trigonal ordered GaTe0.75Se0.25 in P3m1, +0.75% shear, axes [0001] and [11-20] / r2SCAN+D3(BJ) / energy relative to the unstrained cell 0.043 meV/atom / shear stress 0.063 GPa
tetragonal GaLa2Pd4Sn3 in P-4m2 / r²SCAN / states at the Fermi level 0.57 per eV per atom
tetragonal CGaTi3 in P4/mbm / r²SCAN / elastic constant (C11) 292 GPa / elastic constant (C12) 97.5 GPa / elastic constant (C13) 98.3 GPa / elastic constant (C33) 310 GPa / elastic constant (C44) 84.3 GPa / elastic constant (C66) 138 GPa
monoclinic HgIrO8P2 in C2/m / r²SCAN / electrons per atom (filled shells, O 2p) 5.0 / band centre from the Fermi level (filled shells, O 2p) -4.73 eV
orthorhombic Br3KPb in Cmcm / r2SCAN + SOC / valence spin splitting 0.00 meV / valence spin splitting coefficient α 0.00 eV Å / conduction spin splitting 0.00 meV / conduction spin splitting coefficient α 0.00 eV Å
monoclinic AuI4O12Rb in C2, 600 K / r²SCAN / lattice thermal conductivity (a) 0.78 W/(m K) / lattice thermal conductivity (b) 0.40 W/(m K) / lattice thermal conductivity (c) 0.83 W/(m K)
IrZn8 in I4/mmm / r²SCAN / states at the Fermi level 0.25 per eV per atom
tetragonal BaO4Ru in I4_1/amd / HSE / formation energy -1.66 eV/atom
RbKPtC2 in P3m1 / r2SCAN+D3(BJ) / calculated band gap 1.16 eV
monoclinic CrO5Sb in C2/c, 600 K / r2SCAN+U / cubic forces at classical thermal displacements percent of harmonic 22 / four phonon percent of heat carrying phonons scattering 23 / tunnelling percent of conductivity 11
cubic HfNi5 in F-43m / r²SCAN / net spin moment (with spin-orbit coupling) 1.58 μB per formula unit
LaYScZn in P4mm / r²SCAN / largest spin moment within a sphere 0.38 μB
monoclinic AgInTe3Zn in Cm / r2SCAN+rVV10 and r2SCAN / elastic constant (C11) 79.5 GPa / elastic constant (C12) 29.3 GPa / elastic constant (C13) 34.3 GPa / elastic constant (C22) 71.0 GPa / elastic constant (C23) 37.5 GPa / elastic constant (C33) 68.2 GPa
trigonal I3Li6N in P-3m1 / GGA-PBEsol / static dielectric constant 17.8
KUH2Br8 in P-1 / HSE / calculated band gap 2.95 eV
tetragonal Br5CuRbTl2 in I4cm / r2SCAN+U+rVV10 / field gradient Vzz (Cu) -12.1 ×10²¹ V/m² / field gradient's asymmetry (Cu) 0.25 / quadrupole coupling size (Cu) 64.3 MHz / highest NQR line (Cu) 32.5 MHz
CuMg2GaSe4 in I-42m / r2SCAN+rVV10 / largest acousto-optic figure of merit for longitudinal sound 7.50 10⁻¹⁵ s³/kg / largest Brillouin figure n⁷p²/ρv 46.0 10⁻⁹ m² s/kg / change of the mean refractive index with pressure -3.72 10⁻³ per GPa / largest stress-optic coefficient 23.32 per TPa
Ca3AgSi3 in C2/m / r²SCAN / states at the Fermi level 0.21 per eV per atom
orthorhombic Nb12Sb3Ta in Pmmm / r²SCAN / resistivity times mean free path along worst axis 36.1 ×10⁻¹⁶ Ω m²
gamma2′-AuCd / PET-MAD-S 1.6 (machine-learned potential) / highest zone-centre vibration of the computed cell 147.6 cm⁻¹
cubic GdGeLiNi in F-43m / r²SCAN / formation energy -0.53 eV/atom
Nb(100) [Im-3m] on top of ErAs(100) [Fm-3m] / r2SCAN+rVV10 / work of separation 2.28 J/m² / shortest distance across 2.69 Å / contact potential -0.14 eV
triclinic ordered Cs0.5K0.5SbS0.5Se1.5 in P1, -0.75% isotropic strain within the (001) plane / r²SCAN / lowest optical phonon at the zone centre (negative if imaginary) 25.99 cm⁻¹ / mean electronic relative permittivity 5.150 / long-wavelength refractive index (mean over directions) 2.269
Ba2AgSb2 in C2/m / r2SCAN+rVV10 / colour CIELAB (L*) 71 / colour CIELAB (a*) 0.00 / colour CIELAB (b*) 0.00 / colour CIELAB (C*) 0.00
C12H18Cl3NO2Si2Ti in P-1 / r2SCAN+rVV10 / quadrupole coupling size (Ti) 33.8 MHz / highest NQR line (Ti) 6.59 MHz
YGaF6 in Fm-3m, neutral Ga vacancy, 32-atom cell, from the pure elements / vdW-DF2 (remark: doubtful: it includes the strain energy of another functional's geometry) / formation energy 13.50 eV
triclinic BaP8 in P-1, Ge on the P site (Ge_P), site multiplicity 2, Wyckoff letter i, coordinates 0.1, 0.73, 0.96 / HSE / transition level above valence band (+1/0) 0.25 eV / transition level below conduction band (+1/0) 1.19 eV / transition level above valence band (0/-1) 0.37 eV / transition level below conduction band (0/-1) 1.07 eV
Fd-3m CoCr2O4(100) on R-3m CuRhO2(01-12) / r2SCAN+rVV10 / work of separation 1.68 J/m² / shortest distance across 1.96 Å / interface dipole 0.69 eV
monoclinic As4MnNi in P2/m / r²SCAN / plasma frequency 3.65 eV / rms Fermi velocity 4.75 ×10⁵ m/s / resistivity times mean free path 19.2 ×10⁻¹⁶ Ω m² / lowest plasma frequency 2.54 eV / highest plasma frequency 4.60 eV / resistivity times mean free path along best axis 13.3 ×10⁻¹⁶ Ω m²
trigonal F9K3NiZn2 in P-3m1 / r2SCAN+U / mean spins with what they induce (Ni) 2 μB
triclinic O24Sc7V9 in P1, (010) face, terminated by O over VO, from the bulk band edges / HSE / surface electron affinity 2.30 eV
orthorhombic Bi2CaS4 in Pnma / r2SCAN+rVV10 / mean Bader charge (Ca) 1.55 e / mean Bader charge (Bi) 1.38 e / mean Bader charge (S) -1.07 e